DFT results

HSE06 gives TiAsO4 [Cm] a calculated band-gap energy of 4.12 eV. r2SCAN predicts that orthorhombic ScNi<sub>5</sub>P<sub>2</sub> [Immm, no. 71] has a compression modulus of 187 GPa. r2SCAN gives orthorhombic Ag<sub>3</sub>Sn an Ag–Ag nearest-neighbor distance of 2.94 Å and a first-neighbor distance r(Ag–Sn) of 2.97 Å. HSE06 + spin-orbit coupling gives electrons in the conduction band of orthorhombic PtSiS [Pca2<sub>1</sub>, no. 29] a S (900 K, doping 1e+18 cm⁻³) of -604 uV/K, a S (900 K, doping 1e+19 cm⁻³) of -407 uV/K, a S (900 K, doping 1e+20 cm⁻³) of -222 uV/K and a S (900 K, doping 1e+21 cm⁻³) of -94 uV/K. r2SCAN+rVV10 with HSE06 band edges gives an YPt<sub>2</sub>(111) contact on Si<sub>2</sub>N<sub>2</sub>O(110) (remark: this method failed a lab check: a barrier's change between two metals on one substrate) an n-type barrier height of 3.54 eV and a p-type barrier height of 3.11 eV. r2SCAN predicts that Cr2Fe3Rh4 [C2/m] has a main component V<sub>zz</sub> of the EFG tensor at Cr of 1.70 ×10²¹ V/m², an EFG asymmetry parameter η at the Cr site of 0.84, a magnitude of the Cr quadrupole coupling constant of 6.17 MHz and a position of the highest-frequency peak in the chromium NQR spectrum of 3.42 MHz. r2SCAN predicts that tetragonal Zr<sub>2</sub>AuAg [I4/mmm, no. 139] (at the lattice parameters of Zr<sub>2</sub>AuZn) (remark: doubtful) has an intraband plasma frequency ω<sub>p</sub> (isotropic average) of 6.596 eV and an in-plane Drude plasma frequency of 6.814 eV. r2SCAN shifted to the HSE06 gap gives rhombohedral Na<sub>4</sub>U<sub>3</sub>HfN<sub>8</sub> [R-3m, no. 166] a n(E ⊥ c) at 589 nm of 2.84 and a refractive index at 589 nm for light polarized along c of 2.21. r2SCAN predicts that tetragonal Sr<sub>6</sub>ZnIn [I4/mmm, no. 139] (remark: metallic, and in good metals electrons carry most of the heat) has a ratio of bulk modulus to shear modulus of 1.44, a longitudinal sound velocity v<sub>L</sub> of 3.19 km/s, a shear wave velocity of 1.91 km/s, a Debye sound velocity v<sub>D</sub> of 2.12 km/s, a Debye temperature θ<sub>D</sub> of 179 K and a κ<sub>min</sub> of 0.32 W/m·K. HSE06 gives rhombohedral Be<sub>3</sub>HgZn<sub>3</sub>Te<sub>7</sub> [R3m, no. 160] a crystal density of 5.806 g/cc, a nearest-neighbor distance averaged over all atoms of 2.533 Å, a unit-cell edge length a of 4.225 Å, a unit cell dimension c of 73.11 Å and a mean distance between the Te site and its first-shell neighbors of 2.581 Å. r2SCAN+rVV10 shifted to the HSE06 gap predicts that tetragonal Ba<sub>2</sub>Ca<sub>2</sub>Bi<sub>2</sub>Se [I4/mmm, no. 139] has a calculated excess of the optical onset over the energy gap of 0.08 eV, a photon energy hν at the 10 per micron onset of direct absorption of 1.75 eV, a coefficient of direct absorption for 589 nm light of 25 per μm and an ideal PCE at 0.5 μm absorber thickness (direct transitions only) of 27.8 %. r2SCAN+rVV10 predicts that triclinic PaSe<sub>2</sub>BrCl [P-1, no. 2] has a magnitude of the Cl quadrupole coupling constant of 8.76 MHz and a position of the highest-frequency peak in the chlorine NQR spectrum of 5.01 MHz.